Calculated properties

According to MACE-MPA-0 (machine-learned potential), cubic Co4IrTa (space group F-43m, No. 216) has a cell volume of 298.9 Å³, a number of formula units Z of 4 and a volume per atom of 12.45 Å³. According to r2SCANh, monoclinic Ga2BaSi2O8 (space group C2/c, No. 15) has a cell volume (Z = 8) of 1529 Å³.